r2SCAN meta-GGA run on PrPtAl (Pnma) finished: bare intraband plasma frequency ħω_p = 3.16 eV, minimum Drude plasma frequency over polarization directions = 2.56 eV, first (lowest) plasmon energy = 14.12 eV, −ε1/ε2 at 633 nm = 0.16, solar absorptance of an opaque sample = 40 %, visible light transmittance of a 10 nm film = 28 %
r2SCAN meta-GGA run on Mg6ZrBi (Amm2) finished: bare intraband plasma frequency ħω_p = 2.33 eV, minimum Drude plasma frequency over polarization directions = 1.92 eV, first (lowest) plasmon energy = 12.30 eV, −ε1/ε2 at 633 nm = 0.24, solar absorptance of an opaque sample = 36 %, visible light transmittance of a 10 nm film = 17 %
r2SCAN meta-GGA run on La2Ag2Au3 (Cmcm) finished: bare intraband plasma frequency ħω_p = 3.23 eV, minimum Drude plasma frequency over polarization directions = 2.95 eV, first (lowest) plasmon energy = 9.60 eV, −ε1/ε2 at 633 nm = 0.57, solar absorptance of an opaque sample = 39 %, visible light transmittance of a 10 nm film = 36 %
r2SCAN meta-GGA run on TiNbRu2 (P4/mmm) finished: bare intraband plasma frequency ħω_p = 4.64 eV, minimum Drude plasma frequency over polarization directions = 3.91 eV, first (lowest) plasmon energy = 10.65 eV, solar absorptance of an opaque sample = 40 %, visible light transmittance of a 10 nm film = 12 %, width of the energy range where the principal components of Re ε differ in sign = 0.00 eV